- orthorhombic V4CP2 in Pbam: r2SCAN meta-GGA magnetic moment per formula unit 0.00 μB
- hexagonal BiCaK in P-62m: r2SCAN meta-GGA magnetic moment per formula unit 0.00 μB
- Ru4Fe2NiAl7 in C2/m: r2SCAN meta-GGA (remark: another spin order may be lower) total spin moment 3.08 μB/formula unit
- rhombohedral Cu21La24Sb32 in R3: r2SCAN meta-GGA total magnetic moment 0.00 μB/formula unit
- orthorhombic ScGdO3: PBE+U (remark: other calculations of this phase find no net moment) total magnetic moment 7.0 μB/formula unit
- tetragonal Al4Pt4Mg in I4/mmm: DFT (PBE) net moment 0.00 μB/formula unit
- MgCuO2 in P-4m2: DFT-LDA (remark: another spin order may be lower) net magnetic moment 0.90 μB per formula unit
- triclinic VCoMn4O8 in P-1: PBE+U (remark: another spin order may be lower) total spin moment per formula unit 7.99 μB
- tetragonal Al5Rh4Fe in P4/mmm: r2SCAN meta-GGA (remark: the magnetic order is undecided) net magnetic moment 0.00 μB per formula unit
- rhombohedral Tl2Au3CsP2 in R-3m: r²SCAN+rVV10 magnetic moment 0.00 μB/formula unit
- orthorhombic MnMg2H7 in Imm2: DFT (PBEsol) total spin moment 0.00 μB per formula unit
- orthorhombic Ir2Rh in Pnma: HSE06 hybrid DFT total spin moment per formula unit 0.00 μB
- elpasolite ScNaK2F6 in Fm-3m: r2SCAN meta-GGA magnetic moment 0.00 μB per formula unit
- CrFe2Rh in I-4m2: optB86b-vdW (remark: doubtful) magnetic moment 2.67 μB/formula unit
- monoclinic AlGa2SbTe6 in C2/m: r²SCAN+rVV10 magnetic moment 0.00 μB/formula unit
- orthorhombic RhCrNiO4 in Imma: r²SCAN+U total spin moment per formula unit 1.00 μB
- hexagonal IrAlO3 in P63/mmc: r2SCAN meta-GGA net magnetic moment 0.00 μB/formula unit
- monoclinic Ga2NaH7 in Pc: r2SCAN meta-GGA total spin moment 0.00 μB per formula unit
- trigonal V2SnS5Te in P3m1: r²SCAN+D3(BJ) (remark: another spin order may be lower) total spin moment 2.00 μB per formula unit
- Lu3Au3Sb4 in I-43d: r2SCAN meta-GGA total spin moment 0.00 μB per formula unit
- ScMgIr2 in Fm-3m: r2SCAN meta-GGA total spin moment 0.00 μB per formula unit
- CdCl2-type NiCl2 in R-3m: PBE0 (remark: in its own antiferromagnetic order) net magnetic moment 0.00 μB per formula unit
- rhombohedral Ba3AsI3 in R3c: r²SCAN+rVV10 total magnetic moment per formula unit 0.00 μB
- tetragonal PtPb31Se32 in P4/mmm: HSEsol magnetic moment 0.00 μB/formula unit